[r2SCAN] Ga3O3(PO4) (R3m): slope of Eg versus pressure = 60.6 meV/GPa, calculated band-gap deformation potential dE_g/d ln V = -10.4 eV, calculated logarithmic volume derivative of the minimum direct bandgap = -10.4 eV, bulk modulus B = 172 GPa
[r2SCAN] thorium molybdenum nitride Th₃MoN₆ (Cmc2₁, no. 36): electron effective mass = 3.10 mₑ